DFT results

## orthorhombic CaCuLaPt [Amm2]
DFT-HSE06 results
calculated band gap: 0.00 eV

## ZrInBi2 [P4/mmm]
r2SCAN+rVV10 results
ωp: 6.19 eV
rms electron group velocity at EF: 9.57 ×10⁵ m/s
ρ0 × λ: 12.9 ×10⁻¹⁶ Ω m²
ωp,min: 5.36 eV
largest intraband plasma frequency: 7.59 eV
product of resistivity and electron mean free path along the most favourable axis: 8.62 ×10⁻¹⁶ Ω m²

## Cr(100) (Im-3m) with a TaN(11-20) (P-62m) overlayer
r2SCAN+rVV10 results
shortest nearest-neighbor distance across the interface: 2.01 Å

## monoclinic AlB2GaP4 [Pm]
PBE0 results
min. optical phonon freq. at Γ (imag. as negative): 95.67 cm^-1